Computed values

InZrSe3 (space group R-3, No. 148) was studied in r2SCAN meta-GGA (remark: or more), where its m*e along the heaviest axis equals 50 m_e.